Simulation summary

* jeppeite (K2Ti6O13) (C2/m): DFT-r2SCAN crystal density 3.57 g/cm3, signed distance to the hull of all other phases (positive above) -21 meV per atom, energy of cohesion 6.38 eV atom⁻¹; vs experiment: density 3.3 g/cm³ (single crystal, whisker)
* Sc4Fe2NiBe (No. 166): DFT-PBEsol crystal density 4.85 g/cm3, signed distance to the hull of all other phases (positive above) 67 meV per atom, electronic density of states at the Fermi level N(E_F) 0.76 per eV per atom
* Nb9Se2S2 (C2/m): DFT-r2SCAN crystal density 7.03 g/cm3, signed distance to the hull of all other phases (positive above) 26 meV per atom, energy of cohesion 5.93 eV atom⁻¹, electronic density of states at the Fermi level N(E_F) 0.55 per eV per atom
* Ca3PbSnAs2Se2 (No. 166): r2SCAN+rVV10 crystal density 5.16 g/cm3, energy of cohesion 4.13 eV atom⁻¹
* Bi4O3(BO3)2 (No. 14): r2SCAN+rVV10 crystal density 8.27 g/cm3, signed distance to the hull of all other phases (positive above) -13 meV per atom, energy of cohesion 5.05 eV atom⁻¹
* Ga4PAs2Sb (Pmm2): DFT-r2SCAN crystal density 5.136 g/cm3, mean nearest-neighbour (NN) spacing 2.435 angstrom, a 4.053 angstrom, cell parameter along the b axis 8.119 angstrom, c 5.714 angstrom, average of the 4 shortest interatomic distances from the Ga site 2.484 angstrom
* ordered CdSe0.25S0.75 (No. 215): r2SCAN+rVV10 crystal density 5.02 g/cm3, signed distance to the hull of all other phases (positive above) 6 meV per atom, energy of cohesion 2.92 eV atom⁻¹
* Ag2BiGeO5 (No. 2): r2SCAN+rVV10 crystal density 6.88 g/cm3, signed distance to the hull of all other phases (positive above) 100 meV per atom, energy of cohesion 4.02 eV atom⁻¹
* Ge2Si2O7 (C2/c): DFT-r2SCAN crystal density 3.12 g/cm3, signed distance to the hull of all other phases (positive above) 71 meV per atom, energy of cohesion 5.68 eV atom⁻¹
* orthorhombic Y2Mo3O12 (Pbcn): DFT-PBEsol crystal density 3.08 g/cm3, signed distance to the hull of all other phases (positive above) -16 meV per atom; vs experiment: Y2Mo3O12 (tetragonal, P-421m): density 4.79 g/cm³
* glassy Si-Al-O (cation ratio Si:Al = 73:27): r2SCAN+rVV10 (remark: a learned potential made the glass) mass per unit volume 2.392 g/cm3, E-modulus 75.874 GPa, average number of nearest neighbors per cation 4.023, mean bond distance 1.658 angstrom, E_form -2.997 eV atom⁻¹
* BaSrPdSi (No. 160): DFT-r2SCAN crystal density 4.175 g/cm3, mean nearest-neighbour (NN) spacing 2.898 angstrom, a 4.382 angstrom, c 25.79 angstrom, average of the 3 shortest interatomic distances from the Si site 2.530 angstrom
* ZnHfO3 (No. 161): DFT-r2SCAN crystal density 8.399 g/cm3, mean nearest-neighbour (NN) spacing 2.002 angstrom, a 5.282 angstrom, c 14.33 angstrom, average of the 3 shortest interatomic distances from the Hf site 2.048 angstrom
* amorphous Si56Al44 oxynitride with 47% N: r2SCAN+rVV10 (remark: a learned potential made the glass) mass per unit volume 2.925 g/cm3, E-modulus 172.837 GPa, average number of nearest neighbors per cation 4.141, mean bond distance 1.764 angstrom, E_form -2.094 eV atom⁻¹
* Sr2Y3Te6 (C2/m): r2SCAN+rVV10 crystal density 5.26 g/cm3, signed distance to the hull of all other phases (positive above) 13 meV per atom, energy of cohesion 4.70 eV atom⁻¹, electronic density of states at the Fermi level N(E_F) 0.29 per eV per atom
* VCrMn4Co6B6 (No. 6): DFT-r2SCAN crystal density 7.35 g/cm3, signed distance to the hull of all other phases (positive above) 12 meV per atom, energy of cohesion 5.20 eV atom⁻¹, electronic density of states at the Fermi level N(E_F) 0.35 per eV per atom